Computed values

Cr1 Na2 O6 Re1 [Fm3̄m] was studied in r2SCAN+U, where its net moment per formula unit equals 0.00 μB.
Co8 Ge3 Si1 [Pm] was studied in HSE (remark: doubtful: the cells may be in different spin or electronic states, so their differences needn't come from the stated change; another spin order may be lower), where its magnetic moment equals 9.39 μB per formula unit.